With DFT (PBEsol), we obtain for Nb2N [I41/amd] a net moment of 0.00 μB/formula unit.

With DFT (PBE), we obtain for K2NaGaP2 [Ibam] a magnetic moment of 0.00 μB/formula unit.